compound	symmetry	theory	result
Li3PSe3S	Cm	HSE06	unit-cell volume 353.4 Å³; number of atoms in the cell 16; volume per atom 22.09 Å³
ZnScTlSSe3	P1	PBEsol	unit cell volume 182.9 Å³; number of atoms in the cell 7
CdZn3SnO6	R3m	r2SCAN+D3(BJ)	cell volume (hexagonal axes, Z = 3) 410.6 Å³
LaScTa2O8	C2	PBE0-1/3	unit cell volume (Z = 2) 295.9 Å³; volume per atom 12.33 Å³
A15 Nb3Sn	Pm-3n	r2SCAN	cell volume (8 atoms) 149.1 Å³
Sr2AlBiO6	I4/m	HSE06	unit cell volume (20 atoms) 249.0 Å³; volume per atom 12.45 Å³
C3H12CuN2O9S	P-1	r2SCAN+rVV10	conventional cell volume 502.9 Å³; number of formula units Z 2
K4Co3O5	P-1	PBE+U	unit cell volume (Z = 2) 406.1 Å³; volume per atom 16.92 Å³
SnGe2Si9	Cm	GFN1-xTB (tight binding)	unit cell volume (24 atoms) 552.6 Å³
In3Al2N2P3	Imm2	r2SCAN+D3(BJ)	unit-cell volume 375.4 Å³; number of formula units Z 2
CuPt-ordered In2PAs	-	LDA	unit cell volume (hexagonal axes) 314.9 Å³; number of formula units Z 3; volume per atom 26.25 Å³
Ti2PSe2	C2/m	r2SCAN+D3(BJ)	cell volume V (Z = 2) 189.1 Å³